Calculated properties

[r2SCAN] TaV₂CrN₄ [R3m] (remark: another spin order may be lower): total magnetic moment = 5.64 μB per formula unit
[r2SCAN] BiRuO₄ [Pbcn]: total magnetic moment = 0.00 μB per formula unit
[r2SCAN] Li3Pa3HfSe8 [R-3m]: total magnetic moment = 0.00 μB per formula unit
[PBEsol] La₇Sn₃N₂ [Cmmm]: total magnetic moment = 0.00 μB per formula unit
[r2SCAN] TiFeIrGa [F-43m]: total magnetic moment = 0.00 μB per formula unit
[PBE] YReMn₁₁ [Imm2] (remark: another spin order may be lower): total magnetic moment = 0.8 μB per formula unit
[r2SCAN] LiFeAlSi [F-43m]: total magnetic moment = 0.00 μB per formula unit
[r²SCAN+rVV10] trifluoramine [F23]: total magnetic moment = 0.00 μB per formula unit
[r²SCAN+U] LiV₃O₃F₇ [P1]: total magnetic moment = 1.00 μB per formula unit
[r2SCAN] CuSiO [P222₁]: total magnetic moment = 0.00 μB per formula unit
[r2SCAN] ScCuGa₅ [P4/mmm]: total magnetic moment = 0.00 μB per formula unit
[r2SCAN] perovskite-type copper(II) tantalate [Pmmm]: total magnetic moment = 0.00 μB per formula unit
[r2SCAN] LaCoSi₃ [I4mm]: total magnetic moment = 0.00 μB per formula unit
[r²SCAN+U] BaMo₂O₄ [C2/m]: total magnetic moment = 0.00 μB per formula unit
[PBEsol] Zr₃TiO₈ [I-42m]: total magnetic moment = 0.00 μB per formula unit
[r²SCAN+U] dicalcium ferrite [Pnma] (remark: in its own antiferromagnetic order): total magnetic moment = 0.00 μB per formula unit